Simulation summary

Compound & Symmetry & Method & Quadrupole coupling size (Co) [MHz] & Highest NQR line (Co) [MHz] & Field gradient Vzz (Zn) [×10²¹ V/m²] & Field gradient's asymmetry (Zn) & Quadrupole coupling size (Zn) [MHz] & Highest NQR line (Zn) [MHz] \\
\hline
GaZn2CoCa & P4/mmm, No. 123 & r2SCAN meta-GGA & 3.77 & 0.808 & -11.4 & 0.11 & 33.8 & 10.1 \\